{"formula": "InAl4P4Sb", "sg": "Imm2", "xc": "r2SCAN+D3(BJ)", "directionally averaged hole effective mass (harmonic mean) [m₀]": 0.337}
{"formula": "GeS2", "sg": "I-42d", "case": "+2% biaxial strain in the (100) plane", "xc": "HSE06 hybrid DFT", "remark": "doubtful", "directionally averaged hole effective mass (harmonic mean) [m₀]": 0.697}
{"formula": "dimorphite (As₄S₃)", "sg": "Pnma", "case": "at p = 1 GPa", "xc": "r2SCAN+D3(BJ)", "directionally averaged hole effective mass (harmonic mean) [m₀]": 0.834}
{"formula": "monoclinic C₅H₈NO₃PS", "sg": "P2₁/c", "xc": "r2SCAN+D3(BJ)", "remark": "doubtful", "directionally averaged hole effective mass (harmonic mean) [m₀]": 4.962}
{"formula": "Rb2TlAs", "sg": "Amm2", "xc": "v2-sregTM", "remark": "doubtful", "directionally averaged hole effective mass (harmonic mean) [m₀]": 0.645}
{"formula": "monoclinic ScGa₃Al₃N₇", "sg": "Cm", "xc": "DFT (PBEsol)", "directionally averaged hole effective mass (harmonic mean) [m₀]": 1.095}
{"formula": "monoclinic Mg₂PbO₄", "sg": "C2/m", "xc": "TPSS", "remark": "doubtful", "directionally averaged hole effective mass (harmonic mean) [m₀]": 2.550}
{"formula": "WMoO₆", "case": "isolated sheet, under an in-plane biaxial strain of +1.6%", "xc": "DFT (PBEsol)", "directionally averaged hole effective mass (harmonic mean) [m₀]": 1.233, "energy difference ΔE with respect to the unstrained lattice [meV per atom]": 4.937, "average in-plane stress (tensile positive) [N/m]": 3.217}
{"formula": "In₂Te₅(II)", "sg": "C2/c", "xc": "r2SCAN+D3(BJ)", "remark": "doubtful: the cells may differ in a second way, such as a distortion that only some of them made, so their differences needn't come from the stated change", "directionally averaged hole effective mass (harmonic mean) [m₀]": 0.696}
{"formula": "SrSnN2", "sg": "I-42d", "xc": "mBJ", "directionally averaged hole effective mass (harmonic mean) [m₀]": 1.274}
{"formula": "rhombohedral MgCdPt₂O₆", "sg": "R3", "xc": "r2SCAN meta-GGA", "directionally averaged hole effective mass (harmonic mean) [m₀]": 2.032}
{"formula": "trigonal In₂GaSe₂S", "sg": "P3m1", "xc": "r2SCAN+D4", "directionally averaged hole effective mass (harmonic mean) [m₀]": 0.294}